Formula; Symmetry; Functional; Result
Cs2TlAgBr6; Fm-3m; r²SCAN+rVV10; "volume of the unit cell (40 atoms) 1348 Å³; volume per atom 33.69 Å³"
palladium (Pd); -; GGA-PBE; "volume of the unit cell 61.23 Å³; number of atoms in the cell 4"
TaNbW4; P-1; LDA; "volume of the unit cell 191.0 Å³; number of formula units Z 2"
HfMoTi2O8; Cmm2; GGA-PBE; "volume of the unit cell 274.3 Å³; number of formula units Z 2"
TiO2(B); C2/m; r²SCAN; "volume of the unit cell 286.9 Å³; number of atoms in the cell 24"
CdZnSSe; P3m1; Stillinger-Weber (force field); "volume of the unit cell 190.4 Å³; number of formula units Z 2; volume per atom 23.80 Å³"
YZn2Sn2; Cmcm; PET-OMat-S (machine-learned potential); "volume of the unit cell (Z = 4) 434.5 Å³; volume per atom 21.73 Å³"
Sr2Y3N3H4; I4/mmm; r²SCAN; volume of the unit cell (24 atoms) 341.0 Å³
sodium lutetium fluoride (NaLuF4); P4/mmm; r²SCAN; "volume of the unit cell 75.78 Å³; number of formula units Z 1"
Pt4Zn3Al; I4/mmm; WC; "volume of the unit cell 225.4 Å³; number of atoms in the cell 16"
fluorite-type copper dialuminide; -; r²SCAN; "volume of the unit cell 188.5 Å³; number of atoms in the cell 12; volume per atom 15.71 Å³"
C13H13O5PW; P-1; r²SCAN+rVV10; "volume of the unit cell 691.0 Å³; number of formula units Z 2; volume per atom 10.47 Å³"
Ba2CrWO6; I4/mmm; r²SCAN; "volume of the unit cell (20 atoms) 274.2 Å³; volume per atom 13.71 Å³"
Sr2Pt3AuPb4; P-4m2; SevenNet-l3i5 (machine-learned potential); volume of the unit cell (Z = 1) 265.6 Å³
CaSnF6; Fm-3m; r²SCAN; volume of the unit cell (32 atoms) 598.3 Å³
SnCSi2O8; Imm2; MACE-MPA-0 (machine-learned potential); "volume of the unit cell 253.6 Å³; number of atoms in the cell 24; volume per atom 10.57 Å³"
InGaAl2P4; P-42m; LDA; "volume of the unit cell 169.0 Å³; number of formula units Z 1"
BaPt2O5; C2/c; r²SCAN; volume of the unit cell (Z = 8) 994.6 Å³
Ba2HgAsBi; Cmc2_1; r²SCAN; "volume of the unit cell 722.2 Å³; number of atoms in the cell 20"
RbHI2; C2/m; r²SCAN+rVV10; "volume of the unit cell 282.5 Å³; number of formula units Z 2"
In3GaTeSeS2; Pm; optB88-vdW; "volume of the unit cell 214.8 Å³; number of formula units Z 1; volume per atom 26.85 Å³"
In4AlGaSb6; Pm; GGA-PBEsol; volume of the unit cell (Z = 1) 392.1 Å³
Y2Mn12As7; P-3; GGA-PBE; "volume of the unit cell 312.5 Å³; number of atoms in the cell 21"
VPtSe3Te; Cm; r²SCAN+D3(BJ); "volume of the unit cell 265.9 Å³; number of formula units Z 2"